HISS gives Mg4NiRh (Cmmm) (-3% biaxial strain in the (010) plane, other dimensions held) an electronic DOS in a window of about ±0.2 eV centered on the Fermi energy of 0.206 states/eV per atom, a strain energy per atom of 15.33 meV/atom and an avg. in-plane stress (+ = tension) of -5.332 GPa.

PBEsol+D3(BJ) gives SbSe2 (C2/m) (+1% biaxial strain in the (001) plane) a calculated bandgap of 0.65 eV.

r²SCAN+rVV10 predicts that a film of Zr(10-10) (P63/mmc) on SrSn(010) (Cmcm) has a W_sep of 1.71 J m⁻², a minimum interfacial distance of 3.01 Å and a contact potential across the interface of 1.72 eV.

r²SCAN predicts that Ti6Pd7Al16 (Fm-3m) has a wavelength of the dip in R(λ) of 400 nm and a dip reflectance of 45 %.

r²SCAN+SOC predicts that WFe4Pd (F-43m) has a spin magnetisation of 1.30 T.

r²SCAN+U predicts that K4CoO4 (P42/nmc) has a one-dimensional rms displacement of K atoms at 298 K of 0.135 Å, a one-dimensional rms displacement of Co atoms at 298 K of 0.098 Å and a one-dimensional rms displacement of O atoms at 298 K of 0.130 Å.

r²SCAN+rVV10 with HSE06 band edges predicts that N on O's site in Hg2GeO4 (Fddd) has a luminescence band width at room temperature for capture of a hole by the defect with charge -1 of 0.43 eV.

r²SCAN+rVV10 predicts that a film of SrSe(100) (Fm-3m) on YNiSb(110) (F-43m), lattice match 2 has a W_sep of 0.747 J m⁻², a minimum interfacial distance of 2.89 Å and a potential step due to the interface dipole of -0.724 eV.

r²SCAN gives K2Na2AcO4 (C2/m) a volume of 19.6 Å³ per atom.

r²SCAN+rVV10 gives NaTl2GaI4 (P2/m) a calculated bandgap of 1.87 eV.

r²SCAN predicts that Na2Cu2NpS4 (C2/m) has a m_e* of 3.00 m_e.

r²SCAN gives Li4MoO5 (P-1) a valence-band separation E_v1 − E_v2 of 0.05 eV.

r²SCAN+SOC predicts that holes in YRhGe2 (Immm) (remark: The undoped crystal's own electrons and holes change the coefficient by 10 μV/K or more up to 10²¹ per cm³ at 300 K, up to 10²¹ at 600 K and up to 10²¹ at 900 K, and the second set's often at heavier doping and lower temperature too. Those values, of which some even have their sign reversed, hang on the overlap, and on giving electrons and holes the same relaxation time) has a Seebeck coefficient S at T = 600 K and doping concentration 1e+18 cm⁻³ of -5 μV K⁻¹, a Seebeck coefficient S at T = 600 K and doping concentration 1e+19 cm⁻³ of -5 μV K⁻¹, a Seebeck coefficient S at T = 600 K and doping concentration 1e+20 cm⁻³ of -5 μV K⁻¹ and a Seebeck coefficient S at T = 600 K and doping concentration 1e+21 cm⁻³ of -3 μV K⁻¹.

r²SCAN+rVV10 gives YAtCl2 (C2/m) an E_form of -2.22 eV/atom.

r²SCAN with HSE06 band edges predicts that a bismuth vacancy (VBi) in Ag25Bi3O18 (P-3) (site 1b at 0 0 0.5, in equilibrium with the phases into which the crystal would decompose) (remark: further charges may be stable) has a formation energy at the VBM for charge state +1 of 2.17 eV, a formation energy at the VBM for charge state -1 of 3.90 eV and a formation energy at the VBM for charge state -3 of 6.15 eV.

r²SCAN gives In2GeF6 (Fm-3m) an E_form of -2.32 eV/atom.

r²SCAN+rVV10 gives the (11-20) MgNi4P2 surface (R-3m) (3.8 Å film) a work function Φ of 4.43 eV.

r²SCAN predicts that substitutional arsenic on the phosphorus site (AsP) in PdWP2 (P63/mmc) (1 in 16) has an electronic DOS in a window of about ±0.4 eV centered on the Fermi energy of 0.270 states/eV per atom.

r²SCAN+U+rVV10 predicts that Be2Co(BO3)2 (R-3) has a ρ_calc of 3.26 g/cm3 and an E_hull (compound itself excluded from the hull) of 96 meV/atom.

r²SCAN predicts that PdH on Ge(111) has an interfacial energy of -0.36 J m⁻².

harmonic phonons in HSE06 (as a correction to r²SCAN's) gives TmSc(BO3)2 (R-3) a first moment of the normalized HSE06 phonon DOS of 525 1/cm, a harmonic ZPVE at the HSE06 level of 97.6 meV/atom, a minimum phonon frequency over cell-doubling q-points from HSE06 (negative values denote imaginary frequencies) of 66 1/cm and a maximum phonon frequency (HSE06) of 1401 1/cm.

r²SCAN predicts that SrIrPdGaSn (P4/nmm) has an EFG tensor eigenvalue V_zz for Sr of -1.00 ×10²¹ V/m², a quadrupole asymmetry parameter for strontium of 0.00, a Sr quadrupolar coupling magnitude of 7.41 MHz, a Sr NQR frequency ν_NQR (highest line) of 1.23 MHz, an EFG tensor eigenvalue V_zz for Pd of -3.31 ×10²¹ V/m² and a quadrupole asymmetry parameter for palladium of 0.00.

HISS gives the (10-10) Sr2LaAg6 surface (P6/mmm) (21.3 Å film) a calculated bandgap of 0.00 eV.

r²SCAN predicts that Li3WRh4 (I4/mmm) has a C_abs/V of a small sphere in water (400–700 nm) of 11 μm²/μm³ and a C_abs/V of a small sphere in water (700–1350 nm) of 3.7 μm²/μm³.

r²SCAN gives Y2Pt4GeSi3 (P-4m2) an Y-4d N(E_F) per eV per Y atom of 0.65, a Pt-5d N(E_F) per eV per Pt atom of 0.31, a Ge-4s N(E_F) per eV per Ge atom of 0.037, a Ge-4p N(E_F) per eV per Ge atom of 0.20 and a Si-3p N(E_F) per eV per Si atom of 0.36.

MACE-MPA-0 (machine-learned potential) predicts that Sr2RuAlO6 (Fm-3m) (remark: not the ground state) has a lowest optical phonon frequency at Γ (imaginary shown as negative) of -32.68 1/cm.

r²SCAN predicts that MgNi2Sn4 (R-3m) has an average imaginary part of the interband relative permittivity (800–2500 nm) of 33.

HSE predicts that C6H10BaNiO11 (Cc) has a size of the largest magnetic moment inside any nickel atomic sphere of 1.73 μB.

anisotropic Eliashberg theory in r²SCAN predicts that BaLaPd2As2 (P-3m1) has a r2SCAN superconducting critical temperature from the anisotropic Eliashberg equations with any spin–orbit coupling (SOC) correction applied of 0.0 K.

r²SCAN+rVV10 and r²SCAN gives As2P (Cm) (remark: signs depend on the cell's orientation) a piezoelectric coefficient d31 of 1.5 pC/N, a piezoelectric coefficient d32 of -2.0 pC/N, a piezoelectric coefficient d33 of 3.2 pC/N and a piezoelectric coefficient d35 of -3.0 pC/N.

r²SCAN gives YAl2N3 (Cmc21) (remark: signs depend on the cell's orientation) a linear electro-optic coefficient r33 of 1.12 pm/V, a linear electro-optic coefficient r13 of -0.81 pm/V, a linear electro-optic coefficient r23 of -0.64 pm/V, a linear electro-optic coefficient r51 of -0.53 pm/V and a linear electro-optic coefficient r42 of -0.14 pm/V.

LDA predicts that Ru2Ga3 (I4/mmm) (remark: doubtful) has an electronic DOS in a window of about ±0.2 eV centered on the Fermi energy of 0.421 states/eV per atom.